| Crystal | Space group | Method | Result |
|---|---|---|---|
| AgAu₂CuSn₂ | Cmme | r2SCAN | unit cell volume 463.0 Å³; number of atoms in the cell 24 |
| GeO₃Zr₂ | P-6m2 | LDA | unit cell volume 77.34 Å³; number of formula units Z 1 |
| CNZr₂ | Pmmn | PET-OMat-S (machine-learned potential) | unit cell volume (Z = 2) 100.9 Å³ |
| Mg₂Pt | Pnma | r2SCAN | unit cell volume 216.8 Å³; number of atoms in the cell 12 |